Within r²SCAN+rVV10, quasi-harmonic to first order, SnDy5Se4 (I4/m) is found to have a r2SCAN average linear TEC in the range 300–1000 K of 11.7 ppm/°C, a thermal pressure coefficient αK_T at room temperature calculated with r²SCAN of 2.72 MPa/K, a mode-averaged Grüneisen parameter at room temperature calculated with the r²SCAN functional of 1.66 and an average linear CTE at room temperature (r2SCAN) of 11.3 ppm/°C.